VCoB₃ in No. 63 by r2SCAN → unit cell volume (Z = 4) 167.2 Å³
TaRh in No. 11 by PET-OMat-S (machine-learned potential) → volume of the conventional unit cell 64.32 Å³, number of formula units Z 2, volume per atom 16.08 Å³
ScTi4Cu in P4/mmm by MS0 → volume of the conventional unit cell 105.2 Å³, number of formula units Z 1
CsDySnI₆ in No. 149 by r2SCAN+rVV10 → unit cell volume 443.0 Å³, number of formula units Z 1
MgTi in No. 67 by r2SCAN → unit cell volume (8 atoms) 155.5 Å³
Sc₃Zr₂Ag₃ in No. 71 by r2SCAN → unit-cell volume 334.1 Å³, number of atoms in the cell 16
In₃GaN₄ in No. 215 by GFN1-xTB (tight binding) → cell volume 128.5 Å³, number of formula units Z 1, volume per atom 16.06 Å³
Cs₂Se₃ in No. 36 by PBE → unit-cell volume 816.0 Å³, number of atoms in the cell 20